{"formula": "Te2P2S", "sg": "R-3m, no. 166", "xc": "LDA", "unit cell volume (hexagonal axes, 15 atoms) [Å³]": 333.8}
{"formula": "Ca3SbBr3", "sg": "Pm-3m", "xc": "PBEsol", "unit cell volume (7 atoms) [Å³]": 219.8, "volume per atom [Å³]": 31.40}
{"formula": "aluminum antimonide", "xc": "PET-OMat-S+D3(BJ) (machine-learned potential)", "unit cell volume (8 atoms) [Å³]": 233.1, "volume per atom [Å³]": 29.13}
{"formula": "MnCuCl4", "sg": "P2_1/c, no. 14", "xc": "r²SCAN+rVV10", "unit cell volume [Å³]": 250.6, "number of formula units Z": 2}
{"formula": "InSrNaI4", "sg": "Imma, no. 74", "xc": "r²SCAN+rVV10", "unit cell volume [Å³]": 1158, "number of formula units Z": 4}
{"formula": "AgCoY2", "sg": "P4/mmm, no. 123", "xc": "PBEsol", "unit cell volume (Z = 1) [Å³]": 81.53}
{"formula": "Zn5S4Te", "sg": "I-4m2, no. 119", "xc": "PBE0-1/3", "unit cell volume [Å³]": 429.1, "number of formula units Z": 2}
{"formula": "PbHfSr2O6", "sg": "P4/mmm, no. 123", "xc": "PBEsol", "unit cell volume [Å³]": 143.7, "number of atoms in the cell": 10}